DFT results

| Compound | Space group | Functional | Remark | Calculated Eg [eV] |
|---|---|---|---|---|
| Ag2HgGeTe4 | I-4 | HSE06 | - | 0.55 |
| Er2SiO5 | P2_1/c, no. 14 | r2SCAN | 4f levels left out | 5.46 |
| C6H9BBr3P | P2_1/c, no. 14 | HSE06 | - | 5.00 |
| Ga3AsBi2 | I-4m2, no. 119 | HISS | - | 0.00 |
| MoB2S4 | P3 | HSE06 | - | 2.03 |
| RbPH2Cl8 | P-1 | HSE06 | - | 3.35 |
| Ni5Au2Sn | I4/mmm | HSE06 | - | 0.00 |
| KBeMnSe3 | Cmcm, no. 63 | HSE06 | - | 0.00 |